Computed values

Task: estimate the r²SCAN+rVV10 result for Cs6Au2ICl3 (C2/m).
Answer: theoretical least direct gap with spin-orbit coupling 3.44 eV

Q: What does PBEsol+DMFT give for Sc4ZrFe5 (P4/mmm) (at 2 GPa)?
A: The largest lasting moment of a d shell in the paramagnet is 1.267 μB, the largest instantaneous moment of a d shell is 2.059 μB and the mass enhancement of the quasiparticles is 2.167.

Q: What does r²SCAN+rVV10 with HSE06 band edges give for TiO₂ (112) [I4₁/amd] deposited on orthorhombic Ta₃I₇ (001)?
A: The valence offset (film less substrate) is -2.80 eV and the conduction offset (film less substrate) is -0.45 eV.

Q: What does r²SCAN+U give for MgFeScO₄ (#74)?
A: The mean phonon frequency (Mg) is 331 cm-1, the mean phonon frequency (Fe) is 264 cm-1, the mean phonon frequency (Sc) is 296 cm-1 and the mean phonon frequency (O) is 440 cm-1.

Q: What does r²SCAN + SOC give for C₁₅H₁₂N₆O₃Zn (#2)?
A: The valence spin splitting is 0.00 meV, the valence spin splitting coefficient α is 0.00 eV Å, the conduction spin splitting is 0.00 meV and the conduction spin splitting coefficient α is 0.00 eV Å.

Q: What does r²SCAN+U give for a (011) slab of MnGe₂F₆ (#14) (a half-occupied layer of F termination above Ge, a half-occupied layer of F and GeF)?
A: The moment within spheres of topmost atoms (Mn) is 4.22 μB.

Task: estimate the r²SCAN+D4 result for As₂Te₃ (#14).
Answer: shear modulus 11 GPa and Young's modulus 28 GPa

Task: estimate the HSE result for CrP₄O₁₂ (#4).
Answer: theoretical least direct gap 1.72 eV

Task: estimate the HSE06+D3 result for a two-dimensional crystal of Sn₄GeS₅Se₅ (#8) (2-layer).
Answer: cleavage energy 0.23 J/m²

Q: What does r²SCAN give for TlBi₃V₂O₁₀ (#1)?
A: The field gradient Vzz (Tl) is 6.33 ×10²¹ V/m² and the field gradient's asymmetry (Tl) is 0.70.

Q: What does PET-MAD-S 1.6 (machine-learned potential) give for Ca3Pd2Au7 (C2/m)?
A: The volume is 20.3 Å³ per atom.

Q: What does r²SCAN give for YPdAs (#189)?
A: The mean Bader charge (Y) is 1.74 e, the mean Bader charge (Pd) is -0.60 e and the mean Bader charge (As) is -1.14 e.